DFT results

1. LiTiZnGa (Pmmm, no. 47): r2SCAN unit-cell volume (Z = 1) 60.17 Å³
2. NaGdTiO₄ (Pbcm, no. 57): r2SCAN unit-cell volume (Z = 4) 353.4 Å³
3. Ba₃SnO₅ (I4/mcm, no. 140): r2SCAN unit-cell volume 664.6 Å³, number of atoms in the cell 36
4. strontium peroxide (I4/mmm, no. 139): PBEsol unit-cell volume 81.58 Å³, number of formula units Z 2
5. AlGa₃N₂P₂ (P3m1, no. 156): PET-OMAD-S (machine-learned potential) unit-cell volume 123.8 Å³, number of formula units Z 1
6. ZrNbCN (I4₁md, no. 109): LDA unit-cell volume 182.6 Å³, number of atoms in the cell 16
7. zinc-blende cadmium telluride: PBE+D3(BJ) unit-cell volume (8 atoms) 280.0 Å³, volume per atom 34.99 Å³
8. SnHg3S4 (P-43m): N12 unit-cell volume (8 atoms) 219.7 Å³
9. CsLa₂Ir₆Al₂As₄ (I4/mmm, no. 139): r2SCAN unit-cell volume 615.6 Å³, number of atoms in the cell 30
10. Ga₃Sb₂As (Imm2, no. 44): PBE unit-cell volume 334.2 Å³, number of formula units Z 2, volume per atom 27.85 Å³
11. HgCd₃S₂Se₂ (P3m1, no. 156): MACE-MPA-0 (machine-learned potential) unit-cell volume 227.6 Å³, number of formula units Z 1
12. B1 yttrium bismuthide: PBEsol unit-cell volume 242.4 Å³, number of formula units Z 4
13. Zr₄PtCu (I422, no. 97): LDA unit-cell volume (Z = 2) 221.5 Å³
14. K4MgO3 (P21): r2SCAN+rVV10 unit-cell volume 276.0 Å³, number of formula units Z 2
15. Ga₅Al₃N₄P₄ (R3m, no. 160): PBEsol unit-cell volume (hexagonal axes) 737.9 Å³, number of formula units Z 3
16. Cd₄MgS₃Te₂ (I4mm, no. 107): LDA unit-cell volume 443.8 Å³, number of atoms in the cell 20, volume per atom 22.19 Å³
17. molybdenum monoboride (I4₁/amd, no. 141): HSE12 unit-cell volume (Z = 8) 161.5 Å³, volume per atom 10.09 Å³
18. Y₂H₂FBr₃ (P3m1, no. 156): r2SCAN+D3(BJ) unit-cell volume 153.7 Å³, number of formula units Z 1
19. Mg₂Zn₂SeTe₃ (Pmm2, no. 25): PBE unit-cell volume 241.3 Å³, number of formula units Z 1, volume per atom 30.16 Å³
20. TiGeO4 (P2/c): rigid-ion Morse (force field) unit-cell volume (Z = 2) 118.5 Å³
21. Ba₂ZrTiO₆ (P4/mmm, no. 123): MACE-MPA-0 (machine-learned potential) unit-cell volume 142.4 Å³, number of formula units Z 1, volume per atom 14.24 Å³
22. Mg₂CdHg₃O₆ (R3, no. 146): MACE-MPA-0 (machine-learned potential) unit-cell volume (hexagonal axes, Z = 3) 573.1 Å³
23. Hf₂Au (I4/mmm, no. 139): PET-OMat (a learned potential that was trained on PBE), at its own relaxed structure and not DFT's unit-cell volume 123.3 Å³, number of formula units Z 2, volume per atom 20.55 Å³
24. Ga₃AlB₂P₆ (Cm, no. 8): PBE unit-cell volume 419.7 Å³, number of atoms in the cell 24
25. tricalcium silicate (P6₃mc, no. 186): r2SCAN unit-cell volume (Z = 2) 244.8 Å³, volume per atom 13.60 Å³
26. LaAuInGa2 (C2): HSE06 unit-cell volume (10 atoms) 222.0 Å³
27. Y₂ScRh₃ (Cmmm, no. 65): PET-OMat-S (machine-learned potential) unit-cell volume (12 atoms) 229.4 Å³
28. Co3In2Bi2 (C2/m): PBEsol unit-cell volume 257.6 Å³, number of atoms in the cell 14
29. VMn2C (Pnma): r2SCAN unit-cell volume 161.6 Å³, number of atoms in the cell 16, volume per atom 10.10 Å³
30. KLiTe (P4/nmm, no. 129): HSE06 unit-cell volume (Z = 2) 179.9 Å³
31. Al₂PCl (R3̄m, no. 166): PBE unit-cell volume (hexagonal axes, 12 atoms) 237.0 Å³
32. Hf₃Ti₂SiC₆ (P31m, no. 157): LDA unit-cell volume 153.2 Å³, number of atoms in the cell 12